{"formula": "(CH4)(S8)", "sg": "Imm2", "xc": "HSE06", "calculated minimum direct band gap [eV]": 3.90}
{"formula": "Na2AgPaCl8", "sg": "P2/m", "xc": "HSE06", "calculated minimum direct band gap [eV]": 2.08, "calculated fundamental gap including spin–orbit effects [eV]": 1.85, "calculated SOC-corrected minimum direct gap [eV]": 1.89}
{"formula": "CH3EuO7S", "sg": "P43", "xc": "HSE06", "calculated minimum direct band gap [eV]": 2.83}
{"formula": "Br3ClIr", "sg": "Cc", "xc": "HSE06", "calculated minimum direct band gap [eV]": 0.75}
{"formula": "N12P6SZn4", "sg": "I-43m", "xc": "HSE06", "calculated minimum direct band gap [eV]": 5.99}
{"formula": "LaNdRb2S4", "sg": "P2/m", "xc": "HSE06", "remark": "4f levels left out", "calculated minimum direct band gap [eV]": 3.29}
{"formula": "Ac2NCl3", "sg": "Ibam", "xc": "HSE06", "calculated minimum direct band gap [eV]": 4.33, "calculated fundamental gap including spin–orbit effects [eV]": 4.26, "calculated SOC-corrected minimum direct gap [eV]": 4.28}
{"formula": "Aurivillius-phase Bi2Nb2O9Sr", "sg": "Cmc2_1", "experimental value": "band gap 3.43 eV (orthorhombic)", "xc": "SCAN", "calculated minimum direct band gap [eV]": 2.85}